Calculations on tetragonal GeO4Ti [I-4m2] with r2SCAN yield a conventional cell volume (Z = 2) of 132.7 Å³.
With LDA, we obtain for SnMo3S8 [Imm2] a cell volume V (Z = 2) of 431.5 Å³ and a volume per atom of 17.98 Å³.
With PET-OMat-S (machine-learned potential), we obtain for orthorhombic AlCu2GaSe4 [Aem2] a unit cell volume of 721.1 Å³, a number of atoms in the cell of 32 and a volume per atom of 22.53 Å³.
With RPBE, we obtain for rhombohedral Ag2CoO2 [R-3m] a cell volume (hexagonal axes, Z = 3) of 192.3 Å³.
With HSE06, we obtain for tetragonal CoCuRuTi3 [P4mm] a conventional cell volume (Z = 1) of 82.78 Å³ and a volume per atom of 13.80 Å³.
With PET-OMat-S (machine-learned potential), we obtain for monoclinic Ge4Hf3Ni2 [C2/m] a conventional cell volume of 294.8 Å³ and a number of formula units Z of 2.
With r2SCAN+U, we obtain for rhombohedral Ag2Cl6CoMn [R3] a cell volume V (hexagonal axes) of 648.9 Å³ and a number of formula units Z of 3.
With PET-OMat-S (machine-learned potential), we obtain for orthorhombic CoFe2Pd3 [Amm2] a cell volume of 164.6 Å³, a number of formula units Z of 2 and a volume per atom of 13.72 Å³.